Within r2SCAN meta-GGA, VW2Cr intermetallic (Fm-3m, #225) is found to have a distance to the convex hull of 92 meV per atom, an E_coh of 6.00 eV per atom, a DOS(EF) of 0.48 per eV per atom, a γ_band of 4.52 mJ/(mol K²), a mass density of 13.95 g/cc and a formation energy with SOC of 0.027 eV per atom. SrPdZn2 intermetallic (Cmcm, #63) was studied in r2SCAN meta-GGA, where its distance to the convex hull equals 13 meV per atom, its E_coh equals 2.69 eV per atom, its DOS(EF) equals 0.54 per eV per atom, its γ_band equals 5.08 mJ/(mol K²) and its mass density equals 6.26 g/cc. rubidium europium mercury selenide (RbEuHgSe3) (Cmcm, #63) was studied in r2SCAN+rVV10, where its distance to the convex hull equals 29 meV per atom, its E_coh equals 3.29 eV per atom, its DOS(EF) equals 0.49 per eV per atom, its γ_band equals 6.90 mJ/(mol K²), its mass density equals 6.20 g/cc and its formation energy with SOC equals -1.295 eV per atom. Within r2SCAN meta-GGA, Ti4Ni15Al intermetallic (P4/mmm, #123) is found to have a distance to the convex hull of 2 meV per atom, an E_coh of 5.07 eV per atom, a DOS(EF) of 0.26 per eV per atom, a γ_band of 12.0 mJ/(mol K²) and a mass density of 8.08 g/cc. Within r2SCAN meta-GGA, hafnium osmium phosphide (HfOsP) (P-62m, #189) is found to have a distance to the convex hull of 15 meV per atom, an E_coh of 6.91 eV per atom, a DOS(EF) of 0.62 per eV per atom, a γ_band of 4.35 mJ/(mol K²), a mass density of 14.72 g/cc and a formation energy with SOC of -0.942 eV per atom. Within r2SCAN meta-GGA, SrIrAl6 (P4/mmm) is found to have a distance to the convex hull of 42 meV per atom, an E_coh of 4.28 eV per atom, a DOS(EF) of 0.32 per eV per atom, a γ_band of 6.08 mJ/(mol K²), a mass density of 4.62 g/cc and a formation energy with SOC of -0.470 eV per atom. Within r2SCAN meta-GGA, yttrium gold silicide (Y2Au2Si3) (Cmcm, #63) is found to have a distance to the convex hull of 61 meV per atom, an E_coh of 4.89 eV per atom, a DOS(EF) of 0.26 per eV per atom, a γ_band of 4.20 mJ/(mol K²), a mass density of 8.17 g/cc and a formation energy with SOC of -0.748 eV per atom. Ca3Au9In2 intermetallic (Immm, #71) was studied in r2SCAN meta-GGA, where its distance to the convex hull equals 39 meV per atom, its E_coh equals 3.56 eV per atom, its DOS(EF) equals 0.29 per eV per atom, its γ_band equals 9.5 mJ/(mol K²), its mass density equals 11.66 g/cc and its formation energy with SOC equals -0.573 eV per atom. Within r2SCAN+rVV10, Ba6PS3Cl2 (C2/m, #12) is found to have a distance to the convex hull of 3 meV per atom, an E_coh of 4.68 eV per atom, a DOS(EF) of 0.23 per eV per atom, a γ_band of 6.6 mJ/(mol K²) and a mass density of 4.31 g/cc. Within r2SCAN meta-GGA, ZrTi2Nb intermetallic (Pmma, #51) is found to have a distance to the convex hull of 52 meV per atom, an E_coh of 5.32 eV per atom, a DOS(EF) of 0.91 per eV per atom, a γ_band of 8.60 mJ/(mol K²) and a mass density of 6.11 g/cc. potassium plutonium tin bromide (KPu2SnBr8) (P2/m, #10) was studied in r2SCAN+rVV10, where its distance to the convex hull equals 119 meV per atom, its E_coh equals 3.59 eV per atom, its DOS(EF) equals 0.46 per eV per atom, its γ_band equals 13.1 mJ/(mol K²), its mass density equals 4.96 g/cc and its formation energy with SOC equals -1.578 eV per atom. Within r2SCAN meta-GGA, LaYMg2Ni8 intermetallic (R3m, #160) is found to have a distance to the convex hull of 0.0 meV per atom, an E_coh of 4.35 eV per atom, a DOS(EF) of 0.58 per eV per atom, a γ_band of 16.4 mJ/(mol K²) and a mass density of 7.19 g/cc. lanthanum nickel platinum arsenide (La2NiPt3As4) (P-4m2, #115) was studied in r2SCAN meta-GGA, where its distance to the convex hull equals 75 meV per atom, its E_coh equals 5.09 eV per atom, its DOS(EF) equals 0.29 per eV per atom, its γ_band equals 6.8 mJ/(mol K²), its mass density equals 10.53 g/cc and its formation energy with SOC equals -0.977 eV per atom. Pd6PtBi2 intermetallic (C2/m, #12) was studied in r2SCAN meta-GGA, where its distance to the convex hull equals 32 meV per atom, its E_coh equals 4.05 eV per atom, its DOS(EF) equals 0.55 per eV per atom, its γ_band equals 11.61 mJ/(mol K²), its mass density equals 13.52 g/cc and its formation energy with SOC equals -0.117 eV per atom. Within r2SCAN meta-GGA, calcium indium nitride (Ca7In3N2) (Cmmm, #65) is found to have a distance to the convex hull of 19 meV per atom, an E_coh of 3.40 eV per atom, a DOS(EF) of 0.46 per eV per atom, a γ_band of 13.0 mJ/(mol K²) and a mass density of 3.68 g/cc. Within r2SCAN meta-GGA, titanium chromium gallium carbide (TiCrGaC) (P-6m2, #187) is found to have a distance to the convex hull of 73 meV per atom, an E_coh of 5.14 eV per atom, a DOS(EF) of 0.26 per eV per atom, a γ_band of 2.48 mJ/(mol K²) and a mass density of 5.96 g/cc.